Calculated properties

PBEsol gives AlBAs2 (R3m, #160) ((0001)-plane biaxial strain: +1%) a lowest optical phonon at the zone centre (negative if imaginary) of 85.70 cm⁻¹, a mean lattice thermal conductivity at 300 K of 53.45 W/(m K), a lattice thermal conductivity across the c axis at 300 K of 56.56 W/(m K), a lattice thermal conductivity along the c axis at 300 K of 47.22 W/(m K) and a mean lattice thermal conductivity at 300 K with a single isotope of each element of 54.01 W/(m K).
r2SCAN gives Au4Pd2Hf (C2/m, #12) a bulk modulus of 166 GPa.
r2SCAN+rVV10 gives MgCdZn2Te4 (I-42m) (at 300 K) a lattice thermal conductivity within one 100 nm grain (a) of 3.0 W/(m K), a lattice thermal conductivity within one 100 nm grain (b) of 3.0 W/(m K) and a lattice thermal conductivity within one 100 nm grain (c) of 2.4 W/(m K).
HSE06 with spin-orbit coupling where it matters, averaged at 300 K, over all directions predicts that WSn3O6 (C2/c, #15) has a mean hole mass in HSE06 of 4.10 mₑ.
r2SCAN predicts that AuHf6As2 (P-62m, #189) has a colour CIELAB (L*) of 78, a colour CIELAB (a*) of -1, a colour CIELAB (b*) of 4 and a colour CIELAB (C*) of 4.
r2SCAN predicts that Ba4Ge5Si2 (P2/m, #10) has an elastic constant (C44) of 34.0 GPa, an elastic constant (C55) of 27.0 GPa, an elastic constant (C66) of 35.3 GPa, an elastic constant (C15) of -0.5 GPa, an elastic constant (C25) of -3.3 GPa and an elastic constant (C35) of 0.7 GPa.
r2SCAN with HSE06 band edges gives a copper monovacancy in CuYTeS (P2_1/c, #14) (optimal growth conditions for forming the defect) a formation energy with Fermi level at valence band top (charge 0) of 0.64 eV and a formation energy with Fermi level at valence band top (charge -1) of 0.65 eV.
r2SCAN predicts that Pd3La2Si (Fmmm, #69) has an interband ε2 (0.5 eV) of 66, an interband ε2 (0.75 eV) of 51, an interband ε2 (1 eV) of 38, an interband ε2 (1.25 eV) of 29, an interband ε2 (1.5 eV) of 21 and an interband ε2 (2 eV) of 12.
r2SCAN+rVV10 with HSE06 band edges gives a substitutional nitrogen impurity at the tellurium site in CdAg2SiTeSe3 (Cm, #8) (optimal growth conditions for forming the defect) a formation energy with Fermi level at valence band top (charge 0) of 3.35 eV and a formation energy with Fermi level at valence band top (charge -1) of 3.45 eV.
r2SCAN+U gives Ti2MnMgO6 (R3, #146) (temp. 600 K) a frequency below which heat is carried in 100 nm grains (50%) of 95 cm-1 and a frequency below which heat is carried in 100 nm grains (90%) of 308 cm-1.
r2SCAN predicts that IrY3C4 (Immm, #71) has a field gradient Vzz (C) of 2.10 ×10²¹ V/m² and a field gradient's asymmetry (C) of 0.86.
r2SCAN gives Al3ZnAg4Sr2 (P-4m2, #115) an interband ε2 (0.5 eV) of 75, an interband ε2 (0.75 eV) of 45, an interband ε2 (1 eV) of 31, an interband ε2 (1.25 eV) of 27, an interband ε2 (1.5 eV) of 18 and an interband ε2 (2 eV) of 13.
r2SCAN + spin-orbit coupling predicts that electrons in Pd2In2O7 (Fd-3m) (remark: The electrons are so heavy that they may hop rather than move in bands, which the calculation assumes) has a Seebeck coefficient at 300 K (doping 1e+18 per cm³) of -796 μV/K, a Seebeck coefficient at 300 K (doping 1e+19 per cm³) of -598 μV/K, a Seebeck coefficient at 300 K (doping 1e+20 per cm³) of -401 μV/K and a Seebeck coefficient at 300 K (doping 1e+21 per cm³) of -211 μV/K.
r2SCAN predicts that BaAlTaO5 (C2/c) has an electrons per atom (filled shells, O 2p) of 5.1 and a band centre from the valence band top (filled shells, O 2p) of -2.03 eV.
PET-OMat-S+D3(BJ) (machine-learned potential) predicts that ordered Mg0.2Cd0.8Se0.2Te0.8 (R3m, #160) has an elastic constant C44 of 9.80 GPa, a Poisson's ratio (Hill average) of 0.369, a longitudinal speed of sound in a polycrystal of 3.267 km/s, a transverse speed of sound in a polycrystal of 1.487 km/s and an elastic Debye temperature of 155.4 K.
r2SCAN predicts that ordered Zr0.5Ti0.5Rh2Zn (P4/mmm, #123) has an interband ε2 (3 eV) of 21 and an interband ε2 (5 eV) of 9.2.